Calculated properties

Crystal  Space group  Functional  Remark  Result
Fe2AgGa3  P4/mmm  DFT-PBEsol  -  volume of the unit cell (Z = 1) 78.74 Å³
Au2NiSn  F-43m  MACE-MPA-0 (machine-learned potential)  -  volume of the unit cell 277.4 Å³; number of atoms in the cell 16
rock-salt CaSe  Fm-3m, cubic  PET-MAD-S 1.6 (machine-learned potential)  -  volume of the conventional unit cell (8 atoms) 209.9 Å³; volume per atom 26.24 Å³
Li2 O5 Si1 Ti1  P4/nmm, tetragonal  DFT-PBEsol  -  unit-cell volume (Z = 2) 181.7 Å³; volume per atom 10.09 Å³
Ni3 Pd5  Cmm2, orthorhombic  EAM (force field)  -  unit-cell volume 217.8 Å³; number of atoms in the cell 16
Cl7 F1 Ge2 Hf1  Cm, monoclinic  rev-vdW-DF2  -  volume of the conventional unit cell (Z = 2) 562.7 Å³
Co2 K1 Se2  I4/mmm, tetragonal  hybrid DFT (HSE06)  doubtful: it relaxed to a cell whose proportions differ from the given one's by over 8%  volume of the unit cell 220.2 Å³; number of formula units Z 2; volume per atom 22.02 Å³
Se2 Te2 Ti1 W1  P3m1, trigonal  rev-vdW-DF2  -  conventional cell volume (Z = 1) 141.8 Å³